DFT results

formula, symmetry, system, functional, remark, result
Sc3WO, Pm-3m, -, DFT-LDA, -, Poisson's ratio (Hill average) 0.277; longitudinal speed of sound in a polycrystal 5.898 km/s; transverse speed of sound in a polycrystal 3.277 km/s; elastic Debye temperature 435.1 K
AlSi2C2N, P3m1, -, HSE06 hybrid DFT, -, theoretical least direct gap 3.07 eV
Na4CaU3N8, R-3m, -, r2SCAN meta-GGA, -, electron density of states mass 6.7 m_e; effective density of conduction states at 300 K 4.3e+20 per cm³; distance to the next conduction band 0.17 eV; hole mass 1.7 m_e; hole density of states mass 6.5 m_e; effective density of valence states at 300 K 4.2e+20 per cm³
RbPb2YCl8, P2/m, -, r²SCAN+rVV10, -, field gradient Vzz (Y) 2.18 ×10²¹ V/m²; field gradient's asymmetry (Y) 0.59
Sc5W2C7, Cmmm, -, r2SCAN meta-GGA, -, interband ε2 (0.5 eV) 20; interband ε2 (0.75 eV) 17; interband ε2 (1 eV) 17; interband ε2 (1.25 eV) 15; interband ε2 (1.5 eV) 18; interband ε2 (2 eV) 13
BiSiTe3, R-3, Si monovacancy (V(Si)), r²SCAN+rVV10 with HSE06 band edges, further charges may be stable, transition level above valence band (-3/-4) 1.23 eV; transition level below conduction band (-3/-4) 0.01 eV
BaIn8, I4/mmm, -, r2SCAN meta-GGA, -, shear modulus 10.5 GPa; Young's modulus 28.7 GPa; Poisson ratio 0.36; density 6.81 g/cm³; hydrostatic bulk modulus 34.5 GPa
Ti2Pt8Zn3InGa2, I4/mmm, -, PET-OMat-S (machine-learned potential), -, lowest optical phonon at the zone centre (negative if imaginary) 39.57 cm⁻¹